We ran rev-vdW-DF2 on ZnAs2Te (R3m, no. 160) (-0.5% isotropic strain within the (0001) plane) and found that its CBM effective mass is 0.19 m_e.
When Sr2MnHfO6 (P4/mmm) is calculated with r2SCAN+U, the CBM effective mass is 0.42 m_e.
We ran r2SCAN+rVV10 on Tl3Ba2UTe6 (C2/m, no. 12) and found that its CBM effective mass is 5.10 m_e.
We ran DFT (r2SCAN) on Ca2InSbO6 (C2/m, no. 12) and found that its CBM effective mass is 0.39 m_e.
When Ag3VCl2F6 (C2/m, no. 12) is calculated with DFT (r2SCAN), the CBM effective mass is 17.00 m_e.
We ran r2SCAN+U+rVV10 on Ti2VCl6 (C2/m, no. 12) and found that its CBM effective mass is 19.00 m_e.
We ran LDA+U on Mn3FeGe2F12 (C2, no. 5) and found that its CBM effective mass is 1.43 m_e.
We ran r2SCAN+rVV10 on CdZn4SeTe4 (Imm2, no. 44) and found that its CBM effective mass is 0.11 m_e.